Calculated properties

Q: What does SCAN give for a sheet of WMoO6 (+2% biaxial strain in its plane) (remark: doubtful)?
A: The electron affinity is 7.3 eV.

Task: estimate the r2SCAN+rVV10 result for a (0001)-oriented trigonal Bi4In2S9 surface (P-3c1) (outermost layer In, subsurface 3 S, from the bulk band edges).
Answer: surface electron affinity 5.5 eV

Q: What does r2SCAN give for a (011)-oriented orthorhombic Ba6Mg7F26 surface (Immm) (outermost layer BaF2, subsurface F, BaF2 and Mg, from the bulk band edges)?
A: The surface electron affinity is -0.6 eV.

Task: estimate the HSE06 result for a (101)-oriented tetragonal LaYV2O8 surface (I-4m2) (outermost layer Y, subsurface 2 O, from the bulk band edges).
Answer: surface electron affinity 2.4 eV

Q: What does HSE06 give for a (013)-oriented orthorhombic MnMoTeO6 surface (P2_12_12) (outermost layer half a layer of O, subsurface half a layer of Te, O (out of MnO2), half a layer of O, Mo, half a layer of O, half a layer of O, half a layer of O, MnO (out of MnO2), half a layer of Te, MnO2, half a layer of O and Mo, from the bulk band edges)?
A: The surface electron affinity is 3.5 eV.

Task: estimate the r2SCAN+rVV10 result for the (101) surface of PbSnS3 (Pnma) (ending in Pb over half a plane of S, S, PbS and Sn, from the bulk band edges).
Answer: surface electron affinity 3.4 eV

Q: What does r2SCAN give for a (011)-oriented orthorhombic barium metaphosphate surface (P2_12_12_1) (outermost layer BaO, subsurface PO2, from the bulk band edges)?
A: The surface electron affinity is 0.0 eV.

Q: What does HSE06 give for a (111)-oriented monoclinic lutetium disilicate surface (C2/m) (outermost layer O, subsurface LuO, from the bulk band edges)?
A: The surface electron affinity is 1.1 eV.

Q: What does HSE06 give for the (001) surface of La15GdO24 (C2) (ending in La4O6 over LaO3, from the bulk band edges)?
A: The surface electron affinity is 0.1 eV.

Q: What does HSE06 give for a (10-1)-oriented monoclinic LiSrBO3 surface (P2_1/c) (outermost layer LiO, subsurface O, from the bulk band edges)?
A: The surface electron affinity is -0.2 eV.

Task: estimate the HSE06 result for a (210)-oriented cubic ordered Mg0.25Cd0.75Se surface (P-43m) (outermost layer half a layer of Cd, subsurface half a layer of Se, Mg (out of MgCd) and 2 Se, from the bulk band edges).
Answer: surface electron affinity 4.1 eV

Task: estimate the r2SCAN+U result for a (100)-oriented tetragonal TaMoO4 surface (I4_1md) (outermost layer O, subsurface TaMoO2, from the bulk band edges).
Answer: surface electron affinity 4.7 eV